{"compound": "SeS", "space_group": "Fddd", "method": "DFT-HSE06", "calculated band gap [eV]": 2.01}